Simulation summary

r2SCAN meta-GGA predicts that BeB12C2 (R-3m, no. 166) has a hull distance of 97 meV/atom, an atomisation energy per atom of 6.28 eV/atom and a ρ_calc of 2.43 g/cm^3.
r2SCAN+D3(BJ) predicts that Po3P2 (R-3m, no. 166) has an atomic volume of 27.4 A^3/atom.
r2SCAN meta-GGA predicts that intermetallic HfPd6Zn (P4/mmm, no. 123) has an interband part of Im ε(ω) at a photon energy of 0.5 eV of 34, an interband part of Im ε(ω) at a photon energy of 0.75 eV of 31, an interband part of Im ε(ω) at a photon energy of 1 eV of 28, an interband part of Im ε(ω) at a photon energy of 1.25 eV of 24, an interband part of Im ε(ω) at a photon energy of 1.5 eV of 19 and an interband part of Im ε(ω) at a photon energy of 2 eV of 30.
r2SCAN with HSE06 band edges predicts that the Hf3Si2/In2AsP(110) interface (remark: this method failed a lab check: a barrier's change between two contacts on one III–V crystal; this method failed a lab check: a barrier's change between two nitrides or other such compounds on Si or Ge) has a Schottky barrier to the conduction band of 0.00 eV and a Schottky barrier to the valence band of 0.75 eV.
r2SCAN+rVV10 predicts that the calcium gold antimonide Ca6AuSb2 (P-62m, no. 189) has a reflectance dip wavelength of 480 nm and a reflectance R(λ_dip) of 20 %.
r2SCAN+rVV10 gives InSbSe4 (P2/m, no. 10) a stiffness matrix element C11 of 28.7 GPa, a stiffness matrix element C12 of 17.7 GPa, a stiffness matrix element C13 of 15.6 GPa, a stiffness matrix element C22 of 98.8 GPa, a stiffness matrix element C23 of 32.2 GPa and a stiffness matrix element C33 of 102 GPa.
r2SCAN meta-GGA predicts that the (10-13) facet of hexagonal Laves phase Mg2Ir3Si has a surface energy σ of 1.77 J/m^2.
HSE06 hybrid DFT gives CoGeO3 (R-3) a calculated smallest direct band-gap energy E_g,dir of 3.97 eV.
r2SCAN meta-GGA predicts that NaGa(NH2)4 (P21/c) has a r2SCAN band gap without spin-orbit coupling of 3.50 eV.
HSE06 hybrid DFT gives AgSO4 (Pnma, no. 62) a maximum magnitude of the atomic-sphere moment μ(Ag) of 0.56 μ_B.
r2SCAN meta-GGA gives the (101) facet of chalcopyrite MgSiP2 (a half layer of P termination above Mg, from the bulk band edges) a conduction band minimum below the vacuum level of 3.46 eV.
r2SCAN+rVV10 predicts that Rb2Sn2SbAs (P3m1, no. 156) has a DOS effective mass m_d* of the conduction band of 0.23 m_0, an effective conduction band density of states (300 K) of 2.8e+18 cm⁻³, an energy separation between the two lowest conduction bands of 1.11 eV, a hole mass of 0.37 m_0, a hole density-of-states effective mass of 1.2 m_0 and a valence band effective density of states N_v at 300 K of 3.1e+19 cm⁻³.